First-principles data

Within r²SCAN, sodium lutetium sulfide [#164] is found to have a net magnetic moment μ of 0.00 μB/atom.
Ta4GdC5 [#12] was studied in r²SCAN, where its ρ_calc equals 13.08 g/cc, its E_coh per atom equals 8.00 eV per atom and its DOS at the Fermi level equals 0.29 per eV per atom.
Within r²SCAN, of the electrons alone, at long wavelengths, tungsten(VI) oxide [#19] is found to have a refractive index n of 2.101 and a double refraction of 0.002. Measurements on WO3 (P21/c) find a refractive index of 2.5 (single crystal, 298 K, mean of principal indices, modified Chaulnes method) and a size of the birefringence of 0.42 (single crystal, 298 K, maximum birefringence, modified Chaulnes method).
Within MACE-MPA-0 (machine-learned potential), ordered Cd0.5Zn0.5O [#156] (+1% biaxial strain parallel to (0001)) (remark: without LO-TO splitting) is found to have a maximum zone-center phonon frequency (no LO-TO splitting) of 503 1/cm.
Within r²SCAN+rVV10, AgK2AsSe4 [#121] is found to have a ρ_calc of 4.46 g/cc, a formation energy with respect to competing phases of 19 meV atom⁻¹ and an E_coh per atom of 3.04 eV per atom.
Within HSE, indium telluride chloride [#14] is found to have a theoretical smallest direct gap of 2.53 eV and a theoretical E_g^SOC of 2.36 eV.
Within r²SCAN, BaU4O12 [Im-3m] is found to have a ρ_calc of 7.03 g/cc, a formation energy with respect to competing phases of 50 meV atom⁻¹ and an E_coh per atom of 6.80 eV per atom.
tetraphosphorus hexaoxide [#11] was studied in r²SCAN+D4, where its net magnetic moment μ equals 0.00 μB/atom.